Calculated properties

Calculations on V3FeRu2 [P4/mmm] with DFT (r2SCAN) yield an Im ε_inter at ħω = 3 eV of 31 and an Im ε_inter at ħω = 5 eV of 12.
Calculations on Pt6CuAl5 [No. 71] with DFT (r2SCAN) yield an Im ε_inter at ħω = 3 eV of 13 and an Im ε_inter at ħω = 5 eV of 6.3.
Calculations on La3Ni3Ge2 [No. 63] with DFT (r2SCAN) yield an Im ε_inter at ħω = 0.5 eV of 61, an Im ε_inter at ħω = 0.75 eV of 54, an Im ε_inter at ħω = 1 eV of 32, an Im ε_inter at ħω = 1.25 eV of 28, an Im ε_inter at ħω = 1.5 eV of 22 and an Im ε_inter at ħω = 2 eV of 17.
Calculations on TiCoNiIn [No. 216] with DFT (r2SCAN) yield an Im ε_inter at ħω = 3 eV of 22 and an Im ε_inter at ħω = 5 eV of 8.8.
Calculations on YCu3V4O12 [No. 12] with r2SCAN+U yield an Im ε_inter at ħω = 3 eV of 3.3 and an Im ε_inter at ħω = 5 eV of 5.4.
With DFT (r2SCAN), we obtain for Sr2PtP2 [No. 12] an Im ε_inter at ħω = 0.5 eV of 3.7, an Im ε_inter at ħω = 0.75 eV of 7.1, an Im ε_inter at ħω = 1 eV of 10, an Im ε_inter at ħω = 1.25 eV of 8.4, an Im ε_inter at ħω = 1.5 eV of 12 and an Im ε_inter at ħω = 2 eV of 8.8.
Calculations on Ba5Mg4In [P4/mmm] with DFT (r2SCAN) yield an Im ε_inter at ħω = 3 eV of 6.8 and an Im ε_inter at ħω = 5 eV of 2.3.
With DFT (r2SCAN), we obtain for SrPt5Ge3 [No. 63] an Im ε_inter at ħω = 0.5 eV of 48, an Im ε_inter at ħω = 0.75 eV of 37, an Im ε_inter at ħω = 1 eV of 29, an Im ε_inter at ħω = 1.25 eV of 24, an Im ε_inter at ħω = 1.5 eV of 24 and an Im ε_inter at ħω = 2 eV of 18.
Calculations on BaCu3As2 [No. 12] with DFT (r2SCAN) yield an Im ε_inter at ħω = 0.5 eV of 27, an Im ε_inter at ħω = 0.75 eV of 15, an Im ε_inter at ħω = 1 eV of 9.2, an Im ε_inter at ħω = 1.25 eV of 5.3, an Im ε_inter at ħω = 1.5 eV of 5.8 and an Im ε_inter at ħω = 2 eV of 9.2.
With DFT (r2SCAN), we obtain for MoCr2Rh5 [No. 139] an Im ε_inter at ħω = 3 eV of 20 and an Im ε_inter at ħω = 5 eV of 7.3.
With DFT (r2SCAN), we obtain for MoPd3Cu2 [No. 123] an Im ε_inter at ħω = 0.5 eV of 69, an Im ε_inter at ħω = 0.75 eV of 55, an Im ε_inter at ħω = 1 eV of 54, an Im ε_inter at ħω = 1.25 eV of 38, an Im ε_inter at ħω = 1.5 eV of 30 and an Im ε_inter at ħω = 2 eV of 26.
Calculations on Ca2Sn2Bi [No. 127] with r2SCAN+rVV10 yield an Im ε_inter at ħω = 0.5 eV of 21, an Im ε_inter at ħω = 0.75 eV of 19, an Im ε_inter at ħω = 1 eV of 21, an Im ε_inter at ħω = 1.25 eV of 32, an Im ε_inter at ħω = 1.5 eV of 36 and an Im ε_inter at ħω = 2 eV of 20.
With r2SCAN+rVV10, we obtain for Sc2SnTe [No. 141] an Im ε_inter at ħω = 0.5 eV of 16, an Im ε_inter at ħω = 0.75 eV of 19, an Im ε_inter at ħω = 1 eV of 21, an Im ε_inter at ħω = 1.25 eV of 21, an Im ε_inter at ħω = 1.5 eV of 18 and an Im ε_inter at ħω = 2 eV of 14.
Calculations on SrCaGa2Al2 [P-3m1] with DFT (r2SCAN) yield an Im ε_inter at ħω = 3 eV of 15 and an Im ε_inter at ħω = 5 eV of 5.8.
Calculations on SrCa5Mg4 [No. 123] with DFT (r2SCAN) yield an Im ε_inter at ħω = 3 eV of 4.7 and an Im ε_inter at ħω = 5 eV of 2.1.
Calculations on DyTl [No. 221] with DFT (r2SCAN) yield an Im ε_inter at ħω = 3 eV of 10 and an Im ε_inter at ħω = 5 eV of 8.0.